Computed values

compound	symmetry	theory	remark	result
ZrSe5	Cmcm	r2SCAN+D3(BJ)	-	density ρ 5.128 g/cm^3; mean nearest-neighbour (NN) spacing 2.543 Å; lattice parameter a 3.704 Å; b-axis lattice constant 13.78 Å; lattice parameter c 12.34 Å; average distance from the Se site to the atoms in its nearest-neighbour shell 2.706 Å
WMo₇	#166	r2SCAN	-	density ρ 11.33 g/cm^3; energy relative to competing phases 1 meV per atom; E_coh per atom 5.92 eV per atom; DOS at EF 0.49 per eV per atom
CsCa₂	#194	r2SCAN	-	density ρ 1.89 g/cm^3; E_coh per atom 1.43 eV per atom; DOS at EF 0.711 per eV per atom
CuCd₂GaTe₄	#121	r2SCAN	-	density ρ 5.79 g/cm^3; energy relative to competing phases 25 meV per atom; E_coh per atom 2.68 eV per atom
NaB₃Se₅	#33	r2SCAN	-	density ρ 3.65 g/cm^3; energy relative to competing phases 56 meV per atom; E_coh per atom 3.97 eV per atom
BaIn₂BiSb	#10	r2SCAN+rVV10	-	density ρ 6.43 g/cm^3; energy relative to competing phases 15 meV per atom; E_coh per atom 3.16 eV per atom
CoVN2	Pna21	r2SCAN	-	density ρ 5.34 g/cm^3; E_coh per atom 5.28 eV per atom; DOS at EF 0.258 per eV per atom
NbWAlCu	Pmm2	r2SCAN	-	density ρ 10.02 g/cm^3; mean nearest-neighbour (NN) spacing 2.680 Å; lattice parameter a 2.793 Å; b-axis lattice constant 4.450 Å; lattice parameter c 4.895 Å; average Al-site bond length (12 nearest neighbors) 2.777 Å
Y₂ScS₃	#164	PBEsol	-	density ρ 4.59 g/cm^3; energy relative to competing phases 17 meV per atom; DOS at EF 0.46 per eV per atom
amorphous Ge18Sn10Se72	-	r2SCAN+rVV10	a learned potential made the glass	density ρ 4.365 g/cm^3; Young's modulus 15.082 GPa; average coordination number 2.577; mean bond length 2.437 Å; per-atom formation energy -0.191 eV per atom
Pb2GeTeSe2	P3m1	r2SCAN+rVV10	-	density ρ 7.53 g/cm^3; energy relative to competing phases 40 meV per atom; E_coh per atom 3.46 eV per atom
BaAl₂Ge	#6	r2SCAN	-	density ρ 4.39 g/cm^3; energy relative to competing phases 48 meV per atom; E_coh per atom 3.68 eV per atom; DOS at EF 0.24 per eV per atom
amorphous Zr₇₁Ni₂₉ alloy	-	r2SCAN	a learned potential made the glass	density ρ 7.015 g/cm^3; average coordination number 12.367; mean bond length 3.025 Å; per-atom formation energy -0.153 eV per atom
TiNiB₃	#63	r2SCAN	-	density ρ 5.55 g/cm^3; energy relative to competing phases 46 meV per atom; E_coh per atom 6.30 eV per atom; DOS at EF 0.32 per eV per atom
TiV₅Mo₂	#139	r2SCAN	-	density ρ 7.19 g/cm^3
MoReGe₃As	#8	r2SCAN	-	density ρ 9.65 g/cm^3; energy relative to competing phases 57 meV per atom; E_coh per atom 4.67 eV per atom; DOS at EF 0.23 per eV per atom